| formula | symmetry | system | theory | remark | result |
|---|---|---|---|---|---|
| Na₃Cr(PO₄)₂ | C2/m | - | r2SCAN+U | - | elastic constant (C46) 20.1 GPa |
| La₅Ta₂O₁₂ | C2/m | - | r2SCAN | - | elastic constant (C46) 6.2 GPa |
| Pb2GeSn | P3m1 | -0.8% biaxial strain in the (0001) plane | PET-OMat-S (machine-learned potential) | without LO-TO splitting | highest zone-center phonon 165 cm-1 |
| ilmenite CdSnO₃ | R3̄ | (101̄0)-plane biaxial strain: -1.2% | PBEsol | - | lowest optical phonon at the zone centre (negative if imaginary) 105.0 cm⁻¹ |
| Al0.883Ga0.117N | P63mc | random alloy | r2SCAN | - | formation energy -1.51 eV/atom |
| 4H(a)-TaSe₂ | - | Sb_Ta center (site 1 of 3), 1 out of 12 | r2SCAN+D3(BJ) | - | density of states within about 0.4 eV of the Fermi level 0.589 states/eV per atom |
| Ba2Sr2Bi2O | I4/mmm | - | PBEsol | - | elastic constant C33 58.83 GPa; elastic constant C44 20.10 GPa; highest zone-centre vibration of the computed cell 219.6 cm⁻¹; Poisson's ratio (Hill average) 0.257; longitudinal speed of sound in a polycrystal 3.296 km/s; transverse speed of sound in a polycrystal 1.886 km/s |
| Li₃Au₃H₄F₂ | Cm | - | PBEsol+D3(BJ)+SOC | doubtful | hole mass (harmonic mean over directions) 0.246 m_e |